Calculated properties

When a phosphorus-on-tin antisite defect (P$_\text{Sn}$) in chalcopyrite SnZnP$_{2}$ is calculated with r2SCAN with HSE06 band edges, the unpaired electrons (charge +1) is 0.00, the unpaired electrons (charge 0) is 1 and the unpaired electrons (charge -1) is 0.00.